DFT results

* Sc3AlN4 (space group No. 221), 15 GPa: HSE06 calculated band gap 1.3 eV
* Sr2PtZrO6 (space group Fm-3m): HSE06 calculated band gap 3.6 eV